DFT results

HSE06 run on Ca2RhSbO6 (space group P21/c) finished: computed smallest direct band-gap energy Eg,dir = 2.56 eV, bandgap calculated with spin–orbit coupling (SOC) = 2.51 eV, computed direct gap Eg,dir with spin-orbit coupling included = 2.51 eV
r2SCAN+U shifted to the HSE06 gap run on PdCrF6 (space group P-1) finished: long-wavelength refractive index = 1.97, high-frequency dielectric constant ε∞ = 3.89, n(589 nm) = 2.25, long-wavelength refractive-index anisotropy = 0.150, 589 nm birefringence = 0.402, energy at which direct absorption first reaches 1 per micrometre = 2.34 eV
HSE06 run on NiAs-type palladium monotelluride finished: computed electronic band gap = 0.0 eV; vs lab value: band gap = 0 eV (NiAs type, a metal, no gap)
r2SCAN+U run on Ni(BF4)F (space group C2/c) finished: TN = 14 K, molecular-field ordering temperature = 43 K, Weiss constant θ = -43 K, spin-wave bandwidth = 11 meV, speed of the fastest magnons = 5.8 km s⁻¹, minimum spin-wave velocity = 0.41 km s⁻¹
r2SCAN+U+rVV10 run on FeTa2S6 (space group P1) finished: bulk modulus K = 39 GPa
r2SCAN+U+rVV10 run on titanium(III) oxyfluoride (space group Pmmn) finished: titanium electric field gradient (Vzz) = 3.64 ×10²¹ V/m², quadrupole asymmetry parameter for titanium = 0.03, magnitude of the Ti quadrupole coupling constant = 21.7 MHz, max. NQR freq. (Ti) = 4.66 MHz, oxygen electric field gradient (Vzz) = -1.93 ×10²¹ V/m², quadrupole asymmetry parameter for oxygen = 0.25
r2SCAN run on LiNi2Al (space group Fm-3m) finished: computed electronic band gap = 0.0 eV
optPBE-vdW run on CaAuAs (space group P-6m2), +1.5% uniaxial strain along [1-100] finished: lowest ω_opt(Γ) (< 0 if imaginary) = -26.37 cm-1
LDA run on NaCa2AsO (space group P4/mmm) finished: ΔHf = -2.0 eV/atom
r2SCAN+rVV10 run on SrCaTe2 (space group P63/mmc) finished: computed smallest direct band-gap energy Eg,dir = 2.49 eV, bandgap calculated with spin–orbit coupling (SOC) = 1.63 eV
r2SCAN run on YGeSbO5 (space group Pbca) finished: electron density-of-states effective mass = 0.61 mₑ, effective DOS Nc (T = 300 K) = 1.2e+19 per cm³, spacing of the two lowest CBs = 0.37 eV, hole eff. mass = 4.0 mₑ, hole DOS mass mdh = 6.0 mₑ, effective density of states in the valence band at 300 K = 3.7e+20 per cm³
HSE06 run on Ca2Bi10O17 (space group P1) finished: computed electronic band gap = 3.5 eV